Computed values

* CaPdAs2 in No. 63: DFT (r2SCAN) modulus of rigidity 20.1 GPa, Young's modulus of elasticity 55.7 GPa, Poisson's ratio (μ) 0.38, calculated density 5.90 g/cm^3, bulk modulus B 75.9 GPa, elastic anisotropy (universal index) 1.2